* SrTeO3 in P21/c: r2SCANh formation energy -2.06 eV per atom
* Tb3Ni7B2 in P6_3/mmc, No. 194: DFT-r2SCAN formation energy -0.51 eV per atom
* MnHf29N40 in C2/m, No. 12: DFT-r2SCAN formation energy -1.81 eV per atom
* WMoRuIr5 in Pmm2, No. 25: DFT-PBEsol formation energy -0.27 eV per atom
* PdAuSn6 in R-3, No. 148: SevenNet-0 (machine-learned potential) formation energy -0.21 eV per atom
* Ba2CuIn in Fm-3m: DFT (LDA) formation energy -0.09 eV per atom
* Ta4Pt5Zn in P4/mmm, No. 123: DFT-r2SCAN formation energy -0.69 eV per atom
* Fr3Hg2Cl2F5 in I4/mmm: r2SCAN+rVV10 formation energy -2.13 eV per atom
* orthorhombic bismuth tantalate: DFT-HSE06 formation energy -2.26 eV per atom
* HfTiAs2 in R3m, No. 160: DFT-r2SCAN formation energy -1.04 eV per atom
* Co2NiAl in P4/mmm, No. 123: DFT-r2SCAN formation energy -0.26 eV per atom
* Cr2CoNi9 in P4/mmm, No. 123: DFT-r2SCAN formation energy 0.03 eV per atom
* Ti4C2SbS in P-6m2, No. 187: DFT-r2SCAN formation energy -1.09 eV per atom
* Li4CaMg4 in I4/mmm, No. 139: DFT-r2SCAN formation energy -0.02 eV per atom
* Cd5S2SeTe2 in Cm, No. 8: DFT-HSE06 formation energy -0.66 eV per atom
* AgGe2AsSe6 in C2/c: r2SCAN+rVV10 formation energy -0.17 eV per atom
* KTlBiH in P3m1: DFT-r2SCAN formation energy -0.15 eV per atom
* BiTi11Ge11TaO48 in Amm2, No. 38: DFT-HSE06 formation energy -2.37 eV per atom
* AgCuZnGeSe4 in I-4, No. 82: DFT-r2SCAN formation energy -0.40 eV per atom
* Sb3S4 in C2/m: r2SCAN+rVV10 formation energy -0.29 eV per atom
* LiO8 in P-1, No. 2: BEEF-vdW formation energy -0.30 eV per atom
* diopside (calcium magnesium metasilicate): B3LYP formation energy -3.19 eV per atom [experiment: formation enthalpy = -3206.2 kJ/mol (diopside, 298 K)]
* YMgGa3 in I-4m2, No. 119: DFT-r2SCAN formation energy -0.47 eV per atom
* Bi2(SeO4)(TeO3)2 in C2/c, No. 15: DFT-r2SCAN formation energy -1.12 eV per atom